Simulation summary

## rock-salt MnN [Fm-3m]
DFT (r2SCAN) results
remark: without LO-TO splitting
highest phonon wavenumber at q = 0 (without LO–TO splitting): 437 cm⁻¹

## P21/m MoTe2(001) on I-42d CdSiAs2(110)
r²SCAN+rVV10 results
remark: this method failed a lab check: work of separation
work of separation: 0.28 J/m^2

## monoclinic BiFeSb14Te24 [Cm]
r²SCAN+rVV10 results
density ρ: 6.43 g/cm^3
energy above the convex hull of competing phases: 9 meV/atom
energy of cohesion: 2.79 eV/atom
DOS at EF: 0.00 per eV per atom

## orthorhombic Ho2Ni3B6 [Cmmm]
DFT (r2SCAN) results
modulus of rigidity (G): 150 GPa
E: 360 GPa
Poisson ratio: 0.20
density ρ: 8.34 g/cm^3
bulk modulus: 200 GPa
universal anisotropy: 0.07

## tetragonal La5Ru2Ir [I4/mcm]
DFT (r2SCAN) results
width of the energy range where the principal components of Re ε differ in sign: 0.00 eV
average imaginary part of the interband relative permittivity (800–2500 nm): 49

## tetragonal Na5InF8 [I-4]
PET-MAD-S 1.6 (machine-learned potential) results
V/N: 11.5 Å³ per atom

## tetragonal AlF3 [P4/mbm], holes
HSE06 with spin–orbit coupling results
thermopower at 600 K for a doping level of 1e+18 cm⁻³: 814 μV K⁻¹
thermopower at 600 K for a doping level of 1e+19 cm⁻³: 616 μV K⁻¹
thermopower at 600 K for a doping level of 1e+20 cm⁻³: 418 μV K⁻¹
thermopower at 600 K for a doping level of 1e+21 cm⁻³: 220 μV K⁻¹

## cubic VH2(111)/hexagonal Ba4Ta2O9(0001) interface
r²SCAN+rVV10 results
minimum distance across the interface d_min: 2.97 Å
potential step due to the interface dipole: 1.02 eV

## monoclinic AsP5 [Cm], O at the P position, site 2a at 0.26 0 0.14, in the growth that favours it most
r²SCAN+rVV10 with HSE06 band edges results
defect formation energy of the -1 charge state for EF at the valence band edge: 2.55 eV

## tetragonal ZrTi2Pd5 [I4/mmm]
r²SCAN+D3(BJ) results
E_f: -0.66 eV/atom

## orthorhombic Fe2Ru3Al [Cmmm]
DFT (r2SCAN) results
density ρ: 9.36 g/cm^3
energy above the convex hull of competing phases: 20 meV/atom
energy of cohesion: 5.54 eV/atom
DOS at EF: 0.62 per eV per atom

## orthorhombic FeIrZn [Imm2]
DFT (r2SCAN) results
V/N: 13.5 Å³ per atom

## orthorhombic La2NiSi3 [Fmmm]
DFT (r2SCAN) results
modulus of rigidity (G): 64.9 GPa
E: 158 GPa
Poisson ratio: 0.22
density ρ: 5.51 g/cm^3
bulk modulus: 93.7 GPa
universal anisotropy: 0.08

## orthorhombic Ba2BiSnS5 [Cmc2_1]
r²SCAN+rVV10 results
principal EFG component Vzz at the Bi site: -29.3 ×10²¹ V/m²
EFG asymmetry parameter η at the Bi site: 0.68
Bi quadrupolar coupling constant CQ (absolute value): 299 MHz
highest NQR transition frequency for Bi: 47.9 MHz
principal EFG component Vzz at the Sn site: 12.5 ×10²¹ V/m²
EFG asymmetry parameter η at the Sn site: 0.98

## Np2BrCl5 [Pm]
r²SCAN+U results
occupied Cl 3p band centre relative to the VBM: -3.14 eV

## monoclinic Na2CuPdBr6 [P2_1/c]
r²SCAN+U+rVV10 results
net magnetization: 0.00 μ_B/atom